Calculated properties

amorphous Ge23As9Se68; r2SCAN+rVV10 (remark: a learned potential made the glass); electronic dielectric constant ε_el 6.40; relative permittivity ε_r (static) 9.09